First-principles data

DFT (r2SCAN) run on Co2Rh3Ir3 (space group Immm) finished: avg. Bader vol. (Co) = 9.9 Å^3, avg. Bader vol. (Rh) = 13.3 Å^3, avg. Bader vol. (Ir) = 15.4 Å^3
r2SCAN+rVV10 run on La4GeAsTe2 (space group P2/m) finished: stiffness matrix element C11 = 109 GPa, stiffness matrix element C12 = 32.5 GPa, stiffness matrix element C13 = 46.2 GPa, stiffness matrix element C22 = 109 GPa, stiffness matrix element C23 = 46.2 GPa, stiffness matrix element C33 = 93.2 GPa
DFT (LDA) run on ScMnS2 (space group P4/mmm) finished: computed energy gap = 0.00 eV
r2SCAN+rVV10 run on tetragonal thallium monoselenide (space group I4/mcm) finished: E_form = -0.37 eV/atom; vs experiment: formation enthalpy -14.57 kcal/mol (298 K)
r2SCAN+rVV10 run on C7H7CuINO (space group P2_12_12_1) finished: elastic shear modulus = 5.8 GPa, elastic modulus = 15.1 GPa, Poisson's ratio ν = 0.30, D_calc = 2.49 g cm⁻³, bulk modulus under hydrostatic loading = 12.3 GPa, A_U = 1.3
DFT (r2SCAN) run on NiPtP (space group P2_1/m) finished: E_form = -0.45 eV/atom
DFT (r2SCAN) run on NbMo6 (space group R-3m) finished: d_NN(Mo–Mo) = 2.70 angstrom, nearest-neighbour Nb–Mo distance = 2.75 angstrom
DFT (r2SCAN) run on LaAg4 (space group I4/mmm) finished: CIELAB lightness L* = 84, color coordinate a* = -1, b* (CIELAB color) = 18, CIE 1976 a,b chroma = 18